Computed values

compound  space group  theory  result
AgCaInY  F-43m  vdW-DF-C09  cell volume V 395.6 Å³; number of atoms in the cell 16
Zn2OH(OH)  Pmn21  r2SCANh  unit-cell volume (12 atoms) 127.8 Å³
Hg3Mg8Se12Sn  P1  HSEsol  conventional cell volume (24 atoms) 648.2 Å³
Al4GeO8  C2/m  SevenNet-l3i5+D3(BJ) (machine-learned potential)  unit cell volume 260.5 Å³; number of formula units Z 2
rutile-type O2Ru  -  HSE  cell volume 61.22 Å³; number of formula units Z 2
NbV2  Fd-3m  mBEEF  unit cell volume (24 atoms) 357.4 Å³
Bi2NdPd  P4/nmm  r2SCAN+rVV10  volume of the conventional unit cell 208.5 Å³; number of atoms in the cell 8; volume per atom 26.06 Å³
AgCl4Cu2  P-42m  PET-MAD-S 1.6 (machine-learned potential)  cell volume (7 atoms) 165.1 Å³
Ge6Ni7Zr4  Im-3m  PET-OMat-S (machine-learned potential)  volume of the conventional unit cell (Z = 2) 499.9 Å³
Cu3K2RbSb2  R-3m  HSE  volume of the conventional unit cell (hexagonal axes, 24 atoms) 718.0 Å³
CoCuPdSn  Pmm2  GGA-PBEsol  cell volume 112.0 Å³; number of formula units Z 2; volume per atom 14.01 Å³
Rb3K3Te2F2  Fmmm  PET-MAD-S 1.6 (machine-learned potential)  unit-cell volume (40 atoms) 1245 Å³
AlGaIn2O6  Cm  r²SCAN  unit-cell volume 233.1 Å³; number of atoms in the cell 20; volume per atom 11.65 Å³
Au3Cu8  C2/m  HSE  unit cell volume 299.4 Å³; number of formula units Z 2
CdCu7  Fm-3m  optB88-vdW  unit cell volume (32 atoms) 417.5 Å³
KAuTe  P63/mmc  r²SCAN  volume of the unit cell (6 atoms) 188.2 Å³; volume per atom 31.37 Å³
Al2Au2S3Se  C2  MACE-MPA-0 (machine-learned potential)  unit cell volume 356.3 Å³; number of formula units Z 2
Ge2TiV  Immm  GGA-PBEsol  unit-cell volume 118.3 Å³; number of formula units Z 2
Ag2F5Ni  Pbam  r2SCAN+U  conventional cell volume 193.1 Å³; number of formula units Z 2
ordered Sn0.75Si0.25  P3m1  GFN1-xTB (tight binding)  unit cell volume (4 atoms) 122.7 Å³; volume per atom 30.69 Å³
CuRbS3Zr  Cmcm  B3LYP  unit cell volume (Z = 4) 577.7 Å³
Cu2HfZn3  P63/mmc  r²SCAN  conventional cell volume 173.0 Å³; number of atoms in the cell 12
BCuHg2Se4  I-4  MACE-MPA-0 (machine-learned potential)  unit cell volume 374.9 Å³; number of atoms in the cell 16
As2BaCuO7  P21/c  r²SCAN  unit cell volume (Z = 4) 641.5 Å³; volume per atom 14.58 Å³
BBiO3  P21  r2SCAN+rVV10  conventional cell volume 129.7 Å³; number of formula units Z 2
HfZrN2O  I4mm  optB88-vdW+U  unit cell volume (Z = 2) 176.7 Å³
CoF7Li4  F-43m  r2SCAN+U  unit cell volume (48 atoms) 559.7 Å³; volume per atom 11.66 Å³
AuIn2  Fm-3m  r2SCAN+D3  volume of the conventional unit cell 278.0 Å³; number of atoms in the cell 12
Al2Be2CaN4  P4/m  r²SCAN  cell volume V 173.2 Å³; number of formula units Z 2; volume per atom 9.620 Å³
LaMg5  F-43m  r2SCAN+SOC  unit cell volume (24 atoms) 626.5 Å³
GePt6Si2  Cmmm  GGA-PBEsol  unit-cell volume 564.6 Å³; number of atoms in the cell 36; volume per atom 15.68 Å³
PTi2  P-62m  GGA-PBE  unit-cell volume (9 atoms) 133.1 Å³; volume per atom 14.79 Å³